{"compound": "ZrRu3C", "space_group": "R-3m", "method": "SevenNet-l3i5 (machine-learned potential)", "cell volume V (hexagonal axes, Z = 3) [Å³]": 207.2}